Calculated properties

[r²SCAN] CaAuSb (space group P6₃mc), (10-10) surface, outermost layer a half-occupied layer of Ca, subsurface AuSb: displacement of surface calcium atoms away from the middle of the slab = -0.53 Å
[r2SCAN+rVV10] Rb4SnBr6 (space group R-3c): per-atom electron population of the occupied Rb(4p) states = 6.0, mean energy of the filled rubidium 4p states measured from the valence band edge = -10.22 eV, per-atom electron population of the occupied Sn(5s) states = 1.9, mean energy of the filled tin 5s states measured from the valence band edge = -4.87 eV, per-atom electron population of the occupied Sn(5p) states = 1.5, per-atom electron population of the occupied Br(4p) states = 5.6
[r2SCAN with the gap of HSE06, with independent particles] LiBa₃GaP₂H₂S (space group Pmm2): film extinction coefficient at 248 nm = 1.64, film refractive index at 248 nm = 2.55
[r2SCAN+rVV10] ZnIn4P4S (space group R3m), at 300 K: lattice thermal conductivity along the a axis within a single 100 nm grain = 5.7 W/mK, intragrain lattice thermal conductivity along b for a grain size of 100 nm = 5.7 W/mK, grain-interior phonon thermal conductivity parallel to c at 100 nm grain size = 3.6 W/mK